Simulation summary

With SevenNet-l3i5 (machine-learned potential), we obtain for tetragonal Ta<sub>8</sub>CP<sub>3</sub> in P422 a unit-cell volume of 181.7 Å³ and a number of atoms in the cell of 12.

Calculations on trigonal SiSn in P3m1 with MACE-MPA-0 (machine-learned potential) yield a unit-cell volume of 164.1 Å³ and a number of formula units Z of 3.

With r2SCAN, we obtain for orthorhombic Ge<sub>9</sub>Sb<sub>2</sub> in Pmma a unit-cell volume (Z = 2) of 562.1 Å³ and a volume per atom of 25.55 Å³.

With r2SCAN+rVV10, we obtain for half-Heusler LiCdAs in F-43m a unit-cell volume of 244.1 Å³, a number of atoms in the cell of 12 and a volume per atom of 20.34 Å³.

Calculations on orthorhombic K<sub>2</sub>AgNbS<sub>4</sub> in Fddd with r2SCAN yield a unit-cell volume of 1791 Å³, a number of formula units Z of 8 and a volume per atom of 27.98 Å³.

Calculations on monoclinic Ba<sub>2</sub>La<sub>2</sub>O<sub>2</sub>SeS<sub>2</sub> in C2/m with TM yield a unit-cell volume (Z = 2) of 469.2 Å³ and a volume per atom of 26.07 Å³.

Calculations on monoclinic Ba<sub>6</sub>PdAg<sub>3</sub> in P2<sub>1</sub>/c with r2SCAN yield a unit-cell volume of 859.0 Å³, a number of formula units Z of 2 and a volume per atom of 42.95 Å³.

With r2SCAN, we obtain for tetragonal LaNi<sub>4</sub>Sn<sub>2</sub> in I4/mcm a unit-cell volume of 468.7 Å³ and a number of formula units Z of 4.